| Compound | Symmetry | Case | Functional | Remark | Result | observed |
|---|---|---|---|---|---|---|
| intermetallic V3Mn2 | P4/nmm | - | r²SCAN | - | mass density 6.54 g/cm3; cohesive energy (E_coh) 4.22 eV/atom; total density of states (TDOS) at EF 0.824 per eV per atom | - |
| U2WC3 | P63/mmc | - | r²SCAN | - | mass density 14.80 g/cm3; cohesive energy (E_coh) 7.19 eV/atom; total density of states (TDOS) at EF 0.41 per eV per atom | - |
| ScP | Fm-3m | on the lattice of ScAs | GGA-PBEsol | - | bulk resistivity at room temperature 18.7 μΩ cm | - |
| intermetallic PtCuBe4 | F222 | - | r²SCAN | - | average volume per atom 9.9 Å3/atom | - |
| TlScTe2 (thallium scandium telluride) | R-3m | - | r2SCAN+rVV10 | - | average volume per atom 31.1 Å3/atom | - |
| GaAlP2 | P3m1 | - | rev-vdW-DF2 | - | average volume per atom 20.6 Å3/atom | - |
| chalcopyrite silver aluminum telluride | - | - | r2SCAN+rVV10 | - | net magnetic moment μ 0.00 μ_B/atom | - |
| Sc(OH)2Br | P4_22_12 | - | r2SCAN+rVV10 | - | average volume per atom 12.9 Å3/atom | - |
| 10^19.15 cm⁻³ B-doped silicon grown at a temperature of 1200 °C | - | - | VASP (PBEsol with hybrid band edges) | in holes, at the solubility limit | common logarithm of the doping limit per cubic centimetre 19.95 | - |
| Cs4MnZr2Cl12 (cesium manganese zirconium chloride) | R-3m | - | a learned potential, at 300 K with vibrations, on a structure that the potential relaxed and DFT didn't | - | vibrationally corrected equilibrium volume at 300 K (machine learning interatomic potential) 30.15 Å3/atom | - |
| stishovite (silica) | - | - | GGA-PBEsol | - | elastic stiffness constant C13 186.6 GPa; elastic stiffness constant C33 715.5 GPa; elastic stiffness constant C44 239.4 GPa; Voigt-Reuss-Hill Poisson ratio ν_VRH 0.211; polycrystalline P-wave velocity 11.63 km s⁻¹; vt (polycrystal) 7.044 km s⁻¹ | C13 203 GPa (stishovite (rutile structure), 298 K), C33 776 GPa (stishovite (rutile structure), 298 K), C44 252 GPa (stishovite (rutile structure), 298 K), Poisson's ratio 0.217 (stishovite), longitudinal speed of sound 11.9 km/s (stishovite), transverse speed of sound 6.898 km/s (stishovite, 298 K, ultrasonic pulse) |
| CoSi2 (cobalt disilicide) | - | (111)-cut slab, ca. 12 Å thick, outermost silicon exchanged for copper | GGA-PBEsol | - | mean NN distance 2.268 Å; z_max − z_min of the atomic positions 10.63 Å; nearest-neighbour separation between a substitutional atom and the host film 2.316 Å | - |
| intermetallic ScPd2Cd | Fm-3m | - | r²SCAN | - | mass density 8.92 g/cm3; cohesive energy (E_coh) 4.07 eV/atom; total density of states (TDOS) at EF 0.56 per eV per atom | - |
| D022 vanadium trialuminide | - | - | GGA-PBE | - | lowest optical-branch frequency at the BZ center (negative for an imaginary mode) 214.6 cm-1 | - |
| SrAuAl2Si (strontium gold aluminum silicide) | I4mm | - | r²SCAN | - | ΔHf -0.60 eV/atom | - |
| hcp Y | P63/mmc | at 3 GPa | GGA-PBEsol | - | relative change in volume ΔV/V0 -6.404 % | - |
| ErBr3 (erbium bromide) | P-31m | - | r2SCAN+rVV10 | - | average volume per atom 33.4 Å3/atom | - |
| vanadium aluminum carbide MAX phase | - | at 3 GPa | PET-MAD-S 1.6 (machine-learned potential) | - | average volume per atom 11.6 Å3/atom | - |
| WMoC (tungsten molybdenum carbide) | I-4m2 | - | r²SCAN | without LO-TO splitting | highest optical phonon frequency at Γ 749 cm-1 | - |
| Li4HgAs2 (lithium mercury arsenide) | Ima2 | - | r²SCAN | - | mass density 5.16 g/cm3; cohesive energy (E_coh) 2.38 eV/atom | - |
| zinc-blende CdS | F-43m | - | GLLB-SC | - | mh* (harmonic average over directions) 0.380 m_0 | CdS (P63mc): hole mass 0.8 m_e (300 K) |
| intermetallic TiIrAl2 | I-4m2 | lattice parameters set to TiAgAl2 values | GGA-PBEsol | - | near-Fermi-level density of states (DOS, window half-width ≈ 0.2 eV) 0.595 states/eV per atom; avg. Fermi velocity vF 3.638 10⁵ m/s; intraband plasma frequency ωp (isotropic average) 3.965 eV; intraband plasma frequency ωp (E ∥ ab) 2.991 eV; ħω_p,c 5.410 eV; direction-averaged ρλ 13.69 10⁻¹⁶ Ω m² | - |
| Pd6HgTe2 | I4mm | - | r²SCAN | - | flat-surface solar absorptance 37 %; localised surface plasmon Q factor (−ε1/ε2) for 800 nm light 0.19; reflectance R at λ = 800 nm 64 %; T_vis (daylight, 10 nm thick film) 25 % | - |
| zinc-blende ZnSe | F-43m | +2.25% biaxial strain in the (001) plane, other dimensions held | mBJ | - | conduction-band effective mass 0.19 m_0 | unstrained ZnSe (F-43m): electron mass 0.14 m_e (298 K) |
| alpha-Sr2V2O7 | P-1 | - | r²SCAN | - | ΔHf -3.03 eV/atom | - |
| Li2MgMnF6 | Pc | - | GGA-PBE | - | average volume per atom 11.0 Å3/atom | - |
| LiCuO | Cmme | - | r²SCAN | - | electron density-of-states effective mass 0.944 m_0; electron effective mass in the lightest direction 0.395 m_0; largest principal value of the conduction-band effective mass tensor 1.046 m_0; energy of the next band above the CBM at the same k-point, relative to the CBM 0.76 eV; density of states effective mass of holes mdh 1.01 m_0; mh* along the lightest direction 0.455 m_0 | - |
| intermetallic Mn3RhIr4 | Cmmm | transition: Curie | PBE force theorem | - | force-theorem Weiss temperature -417 K; spin-wave bandwidth (magnetic force theorem) 299 meV; spin-wave stiffness constant (magnetic force theorem) 1583 meV Å² | - |
| AcBiFe2O6 (actinium bismuth iron oxide) | Imm2 | - | r2SCAN+U | - | maximum local magnetic moment 3.87 Bohr magnetons; saturation magnetic polarisation Js 0.00 T; E(lowest non-FM order) − E(FM) -252 meV per magnetic atom | - |
| CaGe2O5 | P-1 | - | r²SCAN | - | theoretical energy gap 3.47 eV | - |
| B2AsSb | R3m | +0.75% strain applied along the [0001] axis | HSE06@PBE | - | theoretical energy gap 1.23 eV | - |
| intermetallic Mg2AuAl3 | Cmcm | - | r²SCAN | - | average volume per atom 17.8 Å3/atom | - |